Simulation summary

* AgFe3N [Pm-3m]: DFT (r2SCAN) magnetization M 1.62 Bohr magnetons per atom
* WOSCl [C2]: r2SCAN+rVV10 magnetization M 0.00 Bohr magnetons per atom
* Tl4PdI2 [I4/mmm]: r2SCAN+rVV10 magnetization M 0.00 Bohr magnetons per atom
* K22Si10O21 [P1]: DFT (r2SCAN) magnetization M 0.00 Bohr magnetons per atom
* NaKSe [P6_3/mmc]: r2SCAN+rVV10 magnetization M 0.00 Bohr magnetons per atom
* Li3SrMnN3 [R-3]: DFT (PBE) magnetization M 0.00 Bohr magnetons per atom
* ZnHfF6 [R-3]: DFT (r2SCAN) magnetization M 0.00 Bohr magnetons per atom
* InMg2SbO6 [R3]: DFT (r2SCAN) magnetization M 0.00 Bohr magnetons per atom